{"formula": "Ba₂RhIrSn₄", "sg": "Amm2", "xc": "r²SCAN", "mean Bader effective charge QB of Ba [e]": 1.24, "mean Bader effective charge QB of Rh [e]": -1.04, "mean Bader effective charge QB of Ir [e]": -1.40, "mean Bader effective charge QB of Sn [e]": -0.01}
{"formula": "La₆YTe₈", "sg": "Fm-3m", "xc": "r2SCAN+rVV10", "reflectance at a wavelength of 450 nm [%]": 26, "reflectance at a wavelength of 550 nm [%]": 13, "reflectance at a wavelength of 633 nm [%]": 16, "reflectance at a wavelength of 650 nm [%]": 16}
{"formula": "3R-AgGaO₂", "case": "N dopant on an O site, in equilibrium with the host's decomposition products", "xc": "r2SCAN with HSE06 band edges", "remark": "further charges may be stable", "defect formation energy of the +1 charge state for EF at the valence band edge [eV]": 5.52, "defect formation energy of the -1 charge state for EF at the valence band edge [eV]": 5.53}
{"formula": "AuS", "sg": "C2/m", "case": "T/K = 600", "xc": "r2SCAN+rVV10", "lattice heat conductivity [W/m-K]": 5.8, "isotope-pure lattice thermal conductivity (LTC) [W/m-K]": 5.8, "lattice thermal conductivity of a polycrystal with 100 nm grains [W/m-K]": 4.5, "lattice component of thermal diffusivity [mm²/s]": 3.1, "volumetric heat capacity at constant volume [MJ/(m³ K)]": 1.87, "anharmonic linewidth/frequency (heat-capacity-weighted, %)": 1.6}